Simulation summary

We ran DFT-r2SCAN on BaCa2LaRh (P4/mmm) and found that its width of hyperbolic range is 0.00 eV and its mean interband ε2 from 800 to 2500 nm is 25. We ran DFT-r2SCAN on Y3Ir2Ag intermetallic (P4/mmm) and found that its width of hyperbolic range is 0.00 eV and its mean interband ε2 from 800 to 2500 nm is 30. When La2IrAu intermetallic (R-3m) is calculated with DFT-r2SCAN, the width of hyperbolic range is 0.00 eV and the mean interband ε2 from 800 to 2500 nm is 23. When S2Se3SnY6 (C2/m) is calculated with DFT-r2SCAN, the width of hyperbolic range is 0.00 eV and the mean interband ε2 from 800 to 2500 nm is 22. When Ba2Mg3Pd2 (C2/m) is calculated with DFT-r2SCAN, the width of hyperbolic range is 0.00 eV and the mean interband ε2 from 800 to 2500 nm is 37. We ran DFT-r2SCAN on LaMg2CuAu4 (R-3m) and found that its width of hyperbolic range is 0.00 eV and its mean interband ε2 from 800 to 2500 nm is 36. We ran DFT-r2SCAN on WRhP2 (P63/mmc) and found that its width of hyperbolic range is 0.00 eV and its mean interband ε2 from 800 to 2500 nm is 15. When Pd7Bi2Se2 (palladium bismuth selenide) (C2/m) is calculated with DFT-r2SCAN, the width of hyperbolic range is 0.00 eV and the mean interband ε2 from 800 to 2500 nm is 32. We ran DFT-r2SCAN on AgIn2Al (R3m) and found that its width of hyperbolic range is 0.00 eV and its mean interband ε2 from 800 to 2500 nm is 66. We ran DFT-r2SCAN on LaMg2Pd4Zn intermetallic (R-3m) and found that its width of hyperbolic range is 0.00 eV and its mean interband ε2 from 800 to 2500 nm is 46. When Rh3CuB2 (rhodium copper boride) (Ibam) is calculated with DFT-r2SCAN, the width of hyperbolic range is 0.00 eV and the mean interband ε2 from 800 to 2500 nm is 36. We ran DFT-r2SCAN on YCu4Al intermetallic (Cmmm) and found that its width of hyperbolic range is 0.00 eV and its mean interband ε2 from 800 to 2500 nm is 35. When Rh5CuIn4 intermetallic (P4/mmm) is calculated with DFT-r2SCAN, the width of hyperbolic range is 0.00 eV and the mean interband ε2 from 800 to 2500 nm is 33. When Au2GaBi (R-3m) is calculated with DFT-r2SCAN, the width of hyperbolic range is 0.00 eV and the mean interband ε2 from 800 to 2500 nm is 53. We ran DFT-r2SCAN on CaCuZn intermetallic (Imm2) and found that its width of hyperbolic range is 0.00 eV and its mean interband ε2 from 800 to 2500 nm is 35. We ran DFT-r2SCAN on La2Pd4Ga3Bi intermetallic (P-4m2) and found that its width of hyperbolic range is 0.00 eV and its mean interband ε2 from 800 to 2500 nm is 44. We ran r2SCAN+U+rVV10 on MnIrBr6 (P-31m) and found that its width of hyperbolic range is 0.00 eV and its mean interband ε2 from 800 to 2500 nm is 2.6. We ran DFT-r2SCAN on MgNi2Ga3 intermetallic (Cmcm) and found that its width of hyperbolic range is 0.00 eV and its mean interband ε2 from 800 to 2500 nm is 33. We ran DFT-r2SCAN on Sr5AuZn2 (I4/mcm) and found that its width of hyperbolic range is 0.00 eV and its mean interband ε2 from 800 to 2500 nm is 35. We ran DFT-r2SCAN on Ti2Pd9Zn (P4/mmm) and found that its width of hyperbolic range is 0.00 eV and its mean interband ε2 from 800 to 2500 nm is 31. When AuGeSi (Pmm2) is calculated with DFT-r2SCAN, the width of hyperbolic range is 0.60 eV and the mean interband ε2 from 800 to 2500 nm is 11. We ran DFT-r2SCAN on CaPd4Ag2 intermetallic (I4/mmm) and found that its width of hyperbolic range is 0.00 eV and its mean interband ε2 from 800 to 2500 nm is 32. When BaNiZn intermetallic (Pnma) is calculated with DFT-r2SCAN, the width of hyperbolic range is 0.00 eV and the mean interband ε2 from 800 to 2500 nm is 30. We ran DFT-r2SCAN on Ba2Ni (P42/mnm) and found that its width of hyperbolic range is 0.00 eV and its mean interband ε2 from 800 to 2500 nm is 26. We ran DFT-r2SCAN on ScZrPtZn intermetallic (Pmmm) and found that its width of hyperbolic range is 0.00 eV and its mean interband ε2 from 800 to 2500 nm is 36. When YMgRh2 intermetallic (P4/mmm) is calculated with DFT-r2SCAN, the width of hyperbolic range is 0.00 eV and the mean interband ε2 from 800 to 2500 nm is 35. When MgRhSn intermetallic (P4/nmm) is calculated with DFT-r2SCAN, the width of hyperbolic range is 0.00 eV and the mean interband ε2 from 800 to 2500 nm is 21. When Mg2AgBi intermetallic (P4/mmm) is calculated with DFT-r2SCAN, the width of hyperbolic range is 0.00 eV and the mean interband ε2 from 800 to 2500 nm is 49. When Sc2IrCu (P4/mmm) is calculated with DFT-r2SCAN, the width of hyperbolic range is 0.00 eV and the mean interband ε2 from 800 to 2500 nm is 24. We ran DFT-r2SCAN on Zr8Rh intermetallic (I4/mmm) and found that its width of hyperbolic range is 0.00 eV and its mean interband ε2 from 800 to 2500 nm is 54. When LaY3Te4 (lanthanum yttrium telluride) (Cmmm) is calculated with r2SCAN+rVV10, the width of hyperbolic range is 0.00 eV and the mean interband ε2 from 800 to 2500 nm is 2.8. When Sr2Au3Zn4Bi (P-4m2) is calculated with DFT-r2SCAN, the width of hyperbolic range is 0.00 eV and the mean interband ε2 from 800 to 2500 nm is 40.